* NiAg2W (space group Pmmm): PET-OMat-S (machine-learned potential) lowest optical phonon at the zone centre (negative if imaginary) 59.57 cm⁻¹
* BaMn2As2 (space group I4/mmm): r2SCAN meta-GGA mean Bader charge (Ba) 1.38 e, mean Bader charge (Mn) 0.77 e, mean Bader charge (As) -1.46 e
* Sn3Au4PdBa2 (space group P-4m2): r2SCAN meta-GGA density 9.99 g/cm³
* Pm-3m TiRu(110) on P-31m BaSb2O6(10-11): r²SCAN+rVV10 with HSE06 band edges (remark: this method failed a lab check: a barrier's change between two metals on one substrate) electron barrier 0.688 eV, hole barrier 4.18 eV
* non-crystalline In0.51Ge0.29W0.2O1.945: r²SCAN+rVV10 (remark: a learned potential made the glass) mean Born charge (Ge) 3.56 e, mean Born charge (In) 3.52 e, mean Born charge (O) -2.01 e, mean Born charge (W) 5.40 e
* Zr3HfS6 (space group C2/m): HSE06 hybrid DFT theoretical band gap 0.00 eV
* InSe, sheet: revTPSS ionization potential 6.11 eV
* scheelite-type YVO4 (space group I41/a): r2SCAN meta-GGA shear modulus 64 GPa, Young's modulus 169 GPa [measured: YVO4 (I41/amd): Young's modulus 133 GPa]
* YScIn2N4 (space group R-3m): MACE-MPA-0 (machine-learned potential) volume 13.1 Å³ per atom
* Y2MnFe3Ge4 (space group C222): MACE-MPA-0 (machine-learned potential) energy of formation -0.48 eV per atom
* CuMo6Ti5 (space group Immm): r²SCAN+rVV10 volume 15.2 Å³ per atom
* GaLaTe2 (space group P21/m): AMSET without the carriers' screening of phonons (r²SCAN's bands fitted to HSE06's, with spin-orbit coupling) share of polar phonons in the pure crystal's scattering of electrons at 900 K 94 %, ratio of the best axis's peak power factor with electrons at 900 K by AMSET to the worst axis's at that doping 5.1, peak power factor with electrons at 900 K by AMSET along the best axis 39.4 μW/(cm K²), conductivity with 10¹⁹ electrons per cm³ at 900 K by AMSET 16 S/cm, mobility with 10¹⁹ electrons per cm³ at 900 K by AMSET 10 cm²/(V s)
* IrInSrO6 (space group P-31c): HSE06 hybrid DFT theoretical band gap 0.63 eV
* Al4AgCa (space group Cmcm): r2SCAN meta-GGA resistivity times mean free path along worst axis 34.5 ×10⁻¹⁶ Ω m²
* ErPbCsBr6 (space group P312): HSE06 hybrid DFT (remark: 4f levels left out) theoretical band gap 4.91 eV
* PbAg2Se2 (space group I4/mmm): r2SCAN meta-GGA onset of strong absorption (10 per μm) 1.191 eV, reflectance at 589 nm 42.57 %, refractive index at 589 nm 3.769, extinction coefficient at 589 nm 1.873, refractive index at 193 nm 1.726, extinction coefficient at 193 nm 1.572
* PdNiMg2 (space group P4/mmm): r2SCAN meta-GGA field gradient's asymmetry (Pd) 0.00, quadrupole coupling size (Pd) 4.46 MHz, highest NQR line (Pd) 1.34 MHz
* IrMg3La (space group P21/m): r2SCAN meta-GGA field gradient Vzz (La) 8.67 ×10²¹ V/m², quadrupole coupling size (La) 43.2 MHz, highest NQR line (La) 8.96 MHz
* PuHgAc2O8 (space group P2/m): r2SCAN meta-GGA net moment 0.00 μB per atom
* FeSn2B2O6 (space group C2/m): r²SCAN+U+rVV10 and HSE06 strongest infrared line 1295 cm-1, strongest infrared line's intensity 3422 km/mol, total infrared intensity 8891 km/mol, highest polar longitudinal frequency 1404 cm-1
* Np2BiNa3Se6 (space group C2/m): HSE06 hybrid DFT theoretical band gap 2.39 eV
* TiHf3Se8 (space group P2/m), nanosheet, 2-layer stack: HSE06+D3 cleavage energy 0.27 J/m²
* TaGdNaKO5 (space group P4/nmm), temperature: 300 K: r2SCAN meta-GGA frequency below which heat is carried in 100 nm grains (50%) 54 cm-1, frequency below which heat is carried in 100 nm grains (90%) 357 cm-1
* TiSn4S4Se6 (space group P3m1), +2.25% (0001) biaxial strain, out-of-plane dimension fixed: HSE06+D3(BJ) theoretical band gap 0.94 eV